DFT results

rhombohedral B2Al3P3Sb2 (space group R3m, rhombohedral) was studied in DFT-PBEsol, where its calculated electronic band gap equals 0.00 eV.

B2O2S (space group Cm) was studied in r2SCAN+rVV10, where its calculated electronic band gap equals 4.37 eV.

trigonal SnAg2F6 (space group P-31m, trigonal) (fixed Na2SnF6 cell) was studied in DFT-r2SCAN, where its calculated electronic band gap equals 1.38 eV.

monoclinic Ga5P3Se3 (space group Cc, monoclinic) was studied in DD-RSH-CAM with spin-orbit coupling, where its calculated electronic band gap equals 2.30 eV.

monoclinic Al3Ga5PdO14 (space group Cm, monoclinic) was studied in DD-r2SCANH with spin-orbit coupling, where its calculated electronic band gap equals 4.15 eV.

Within HSEsol, M-type hexaferrite Fe12PbO19 is found to have a calculated electronic band gap of 2.67 eV. As measured, Fe12PbO19 (P63/mmc) has a band gap of 2.3 eV.

Within r2SCAN+rVV10, the (100) surface of SrCaNb2O6 (space group I-42m) (8.4 Å film) is found to have a calculated electronic band gap of 0.00 eV.

tetragonal NiFeBaAs2 (space group I-4m2, tetragonal) was studied in DFT-r2SCAN, where its calculated electronic band gap equals 0.00 eV.

tetragonal MnFr3Br5 (space group I4/mcm, tetragonal) was studied in DFT-HSE06, where its calculated electronic band gap equals 4.62 eV.

rhombohedral EuRbF3 (space group R-3c, rhombohedral) was studied in DFT-HSE06, where its calculated electronic band gap equals 1.65 eV.

trigonal PtEuSbO6 (space group P-31c, trigonal) was studied in DFT-HSE06, where its calculated electronic band gap equals 2.21 eV.

SiS2 (space group Pna21) (+1.5% biaxial strain in the (001) plane) was studied in TPSS, where its calculated electronic band gap equals 3.35 eV.

Sr3HgIn (space group Cmcm) was studied in DFT-r2SCAN, where its calculated electronic band gap equals 0.00 eV.

Within B3LYP, monoclinic ordered Sc0.75Al0.25N (space group C2/m, monoclinic) is found to have a calculated electronic band gap of 1.80 eV.

Within r2SCANh, Cs2Mo3O10 (space group C2/c) is found to have a calculated electronic band gap of 4.75 eV.

orthorhombic RhZnCsF6 (space group Imma, orthorhombic) was studied in DFT-HSE06, where its calculated electronic band gap equals 3.57 eV.

Within DFT-HSE06, monoclinic Y4N2SeS2 (space group C2/m, monoclinic) is found to have a calculated electronic band gap of 2.27 eV.

Within r2SCAN+SOC, rhombohedral MgNi2La (space group R-3m, rhombohedral) (fixed LaNi2In cell) is found to have a calculated electronic band gap of 0.00 eV.

Within DFT-r2SCAN, monoclinic Ti2S3 (space group C2/m, monoclinic) is found to have a calculated electronic band gap of 0.00 eV.

Within SCAN, trigonal TiZr5O3 (space group P31m, trigonal) is found to have a calculated electronic band gap of 0.00 eV.

trigonal Pd2FeO6 (space group P-31m, trigonal) was studied in rVV10, where its calculated electronic band gap equals 0.00 eV.

Within DFT-HSE06, SrCd2 (space group Imma) is found to have a calculated electronic band gap of 0.00 eV.

Within r2SCAN+D3(BJ), monoclinic C7H8S (space group P21, monoclinic) ((010)-plane biaxial strain: +2.4%) is found to have a calculated electronic band gap of 3.78 eV.

Within DFT-HSE06, monoclinic Ca5SrO6 (space group C2/m, monoclinic) is found to have a calculated electronic band gap of 5.19 eV.